{"formula": "Ca3InAs2N", "sg": "#71", "case": "electrons", "xc": "HSE06+SOC", "peak thermoelectric power factor per relaxation time at 600 K for a thermopower magnitude of 100 μV/K or more [×10¹⁰ W/(m K² s)]": 4.6}
{"formula": "Li4Ca3Si2N6", "sg": "C2/m", "case": "holes", "xc": "r²SCAN+SOC", "peak thermoelectric power factor per relaxation time at 300 K [×10¹⁰ W/(m K² s)]": 14, "peak thermoelectric power factor per relaxation time at 600 K [×10¹⁰ W/(m K² s)]": 28, "peak thermoelectric power factor per relaxation time at 900 K [×10¹⁰ W/(m K² s)]": 39}
{"formula": "thortveitite-type calcium pyroarsenate", "sg": "#12", "case": "electrons", "xc": "HSE06+SOC", "peak thermoelectric power factor per relaxation time at 300 K [×10¹⁰ W/(m K² s)]": 3.0, "peak thermoelectric power factor per relaxation time at 600 K [×10¹⁰ W/(m K² s)]": 8.1, "peak thermoelectric power factor per relaxation time at 900 K [×10¹⁰ W/(m K² s)]": 14}
{"formula": "SrVAsO6", "sg": "#163", "case": "electrons", "xc": "r²SCAN+SOC", "peak thermoelectric power factor per relaxation time at 300 K [×10¹⁰ W/(m K² s)]": 9.6, "peak thermoelectric power factor per relaxation time at 600 K [×10¹⁰ W/(m K² s)]": 17, "peak thermoelectric power factor per relaxation time at 900 K [×10¹⁰ W/(m K² s)]": 21}
{"formula": "YAgTe2", "sg": "#113", "case": "holes", "xc": "HSE06+SOC", "peak thermoelectric power factor per relaxation time at 300 K [×10¹⁰ W/(m K² s)]": 5.7, "peak thermoelectric power factor per relaxation time at 600 K [×10¹⁰ W/(m K² s)]": 20, "peak thermoelectric power factor per relaxation time at 900 K [×10¹⁰ W/(m K² s)]": 42}
{"formula": "KLaO2", "sg": "#166", "case": "holes", "xc": "r²SCAN+SOC", "peak thermoelectric power factor per relaxation time at 300 K [×10¹⁰ W/(m K² s)]": 23, "peak thermoelectric power factor per relaxation time at 600 K [×10¹⁰ W/(m K² s)]": 33, "peak thermoelectric power factor per relaxation time at 900 K [×10¹⁰ W/(m K² s)]": 35}
{"formula": "BaZrN2", "sg": "#129", "case": "electrons", "xc": "r²SCAN+SOC", "peak thermoelectric power factor per relaxation time at 300 K [×10¹⁰ W/(m K² s)]": 6.8, "peak thermoelectric power factor per relaxation time at 600 K [×10¹⁰ W/(m K² s)]": 13, "peak thermoelectric power factor per relaxation time at 900 K [×10¹⁰ W/(m K² s)]": 21}
{"formula": "SrSbF5", "sg": "#57", "case": "holes", "xc": "HSE06+SOC", "peak thermoelectric power factor per relaxation time at 300 K [×10¹⁰ W/(m K² s)]": 6.4, "peak thermoelectric power factor per relaxation time at 600 K [×10¹⁰ W/(m K² s)]": 13, "peak thermoelectric power factor per relaxation time at 900 K [×10¹⁰ W/(m K² s)]": 18}
{"formula": "tellurium dioxide", "sg": "#43", "case": "electrons", "xc": "HSE06+SOC", "peak thermoelectric power factor per relaxation time at 300 K for a thermopower magnitude of 100 μV/K or more [×10¹⁰ W/(m K² s)]": 3.3, "peak thermoelectric power factor per relaxation time at 600 K for a thermopower magnitude of 100 μV/K or more [×10¹⁰ W/(m K² s)]": 20}
{"formula": "trirutile-type lithium hexafluorotitanate", "case": "electrons", "xc": "HSE06+SOC", "remark": "The electrons are so heavy that they may hop rather than move in bands, which the calculation assumes", "peak thermoelectric power factor per relaxation time at 300 K [×10¹⁰ W/(m K² s)]": 3.8, "peak thermoelectric power factor per relaxation time at 600 K [×10¹⁰ W/(m K² s)]": 2.7, "peak thermoelectric power factor per relaxation time at 900 K [×10¹⁰ W/(m K² s)]": 2.1}
{"formula": "Sn5TeSe4", "sg": "C2/m", "case": "holes", "xc": "r²SCAN+SOC", "remark": "The undoped crystal's own electrons and holes change the coefficient by 10 μV/K or more up to 10¹⁸ per cm³ at 300 K, up to 10¹⁹ at 600 K and up to 10²⁰ at 900 K, and the second set's often at heavier doping and lower temperature too. Those values, of which some even have their sign reversed, hang on the gap, and on giving electrons and holes the same relaxation time. r2SCAN usually makes a gap too narrow. HSE06 gives these bands a gap of 0.14 eV", "peak thermoelectric power factor per relaxation time at 300 K for a thermopower magnitude of 100 μV/K or more [×10¹⁰ W/(m K² s)]": 12, "peak thermoelectric power factor per relaxation time at 600 K for a thermopower magnitude of 100 μV/K or more [×10¹⁰ W/(m K² s)]": 53}
{"formula": "CaSn4Se5", "sg": "#71", "case": "electrons", "xc": "HSE06+SOC", "peak thermoelectric power factor per relaxation time at 300 K [×10¹⁰ W/(m K² s)]": 7.9, "peak thermoelectric power factor per relaxation time at 600 K [×10¹⁰ W/(m K² s)]": 21}